Simulation summary

Crystal, Symmetry, Case, Theory, Result
CoY4Si2, "Pnma, orthorhombic", -, r2SCAN, "highest magnetic moment on any atom 1.03 μB; saturation magnetization 0.00 T; magnitude of the spin polarization at the Fermi level 0.00 %; lowest energy among non-FM spin configurations, referenced to FM -12 meV per magnetic atom"
ZrCu2Te3, "C2/m, monoclinic", -, r2SCAN+rVV10, "ε″ (interband, 3 eV) 9.5; ε″ (interband, 5 eV) 9.3"
YSr2SbO6, "P2_1/c, monoclinic", CB electrons, r2SCAN with spin–orbit coupling, peak relaxation-time-normalized power factor at 300 K 8.5 ×10¹⁰ W/(m K² s); peak relaxation-time-normalized power factor at 600 K 27 ×10¹⁰ W/(m K² s); peak relaxation-time-normalized power factor at 900 K 48 ×10¹⁰ W/(m K² s)
VMn2Ge, "Fm-3m, cubic", -, r2SCAN, theoretical band gap Eg 0.00 eV